DFT results

Compound, Symmetry, Functional, Result
CaHg2TeO6, R-3, r²SCAN, "volume of the unit cell (hexagonal axes, Z = 3) 401.4 Å³"
In4AlGaP2Sb4, P1, HSE, volume of the unit cell (Z = 1) 355.2 Å³
SrTa2S6, P-31m, MACE-MPA-0 (machine-learned potential), volume of the unit cell 226.4 Å³; number of atoms in the cell 9; volume per atom 25.16 Å³
Ti6FeTe2, P-62m, r²SCAN, volume of the unit cell 156.5 Å³; number of atoms in the cell 9
AsF5, I4/m, PBE+D3(BJ), volume of the unit cell (Z = 2) 164.6 Å³
Li2Nb3S6Te, Amm2, LDA, volume of the unit cell (Z = 2) 454.2 Å³; volume per atom 18.93 Å³
MgZr2Cu, P4/mmm, r²SCAN, volume of the unit cell (Z = 1) 80.16 Å³
Cs2CoF4, I4/mmm, r2SCAN+U, volume of the unit cell (14 atoms) 264.2 Å³
In3PAs2, P3m1, r²SCAN, volume of the unit cell 165.3 Å³; number of formula units Z 1
Ti4InBi, Cmmm, r²SCAN, volume of the unit cell 227.5 Å³; number of formula units Z 2
Si3P4, I-43d, GGA-PBE, volume of the unit cell (Z = 4) 527.6 Å³
Sc4InGaC2, P-6m2, r2SCAN+SOC, volume of the unit cell 143.0 Å³; number of atoms in the cell 8
AgSbS2, P-1, r2SCAN+rVV10, volume of the unit cell 180.1 Å³; number of atoms in the cell 8
Mg2CdZn2Te5, I-4m2, GGA-PBEsol, volume of the unit cell 625.9 Å³; number of atoms in the cell 20
MgRhZn, I4mm, PET-OMAD-S (machine-learned potential), volume of the unit cell (6 atoms) 88.12 Å³
D03 Fe3Ga, -, PET-OMat-S (machine-learned potential), volume of the unit cell (Z = 4) 190.1 Å³; volume per atom 11.88 Å³
Sr2Zn2In3Ga3, C2, r²SCAN, volume of the unit cell (20 atoms) 467.8 Å³
yavapaiite-type BaGeP2O8, C2/m, GGA-PBEsol, volume of the unit cell 311.7 Å³; number of atoms in the cell 24
WTa5Ag2, P-4m2, HISS, volume of the unit cell 139.1 Å³; number of formula units Z 1
Rh3Al4, P4/mmm, GGA-PBE, volume of the unit cell (Z = 1) 104.6 Å³
hcp Pd, -, vdW-DF-cx, volume of the unit cell 29.52 Å³; number of atoms in the cell 2; volume per atom 14.76 Å³
YGeTe3, P-31m, rVV10, volume of the unit cell (Z = 2) 342.6 Å³; volume per atom 34.26 Å³
Ca4LaY3Ir4Zn4, C2, HSE, volume of the unit cell 757.4 Å³; number of atoms in the cell 32; volume per atom 23.67 Å³
ordered Ti0.25Zr0.75N, Pmmm, PET-MAD-S 1.6 (machine-learned potential), volume of the unit cell 92.64 Å³; number of atoms in the cell 8; volume per atom 11.58 Å³
Sc2FeRuCo4C2, I4/mmm, GGA-PBEsol, volume of the unit cell 222.4 Å³; number of atoms in the cell 20
Ti6TaV3O22, P1, r2SCAN+U, volume of the unit cell (Z = 1) 338.2 Å³
AlB3N4, Pmm2, PBE+D3(BJ), volume of the unit cell (Z = 1) 82.48 Å³
Li3Y3FeGe2, P-62m, GGA-PBE, volume of the unit cell (9 atoms) 185.2 Å³
TiNi, Cmcm, GGA-PBEsol, volume of the unit cell 210.3 Å³; number of atoms in the cell 16
Y2Co5B4, Fmmm, r²SCAN, volume of the unit cell (Z = 4) 491.9 Å³
YPt5As, P4/mmm, r²SCAN, volume of the unit cell (Z = 1) 119.1 Å³
Sr2CaPBi, P4/mmm, PET-MAD-S 1.6 (machine-learned potential), volume of the unit cell (5 atoms) 180.0 Å³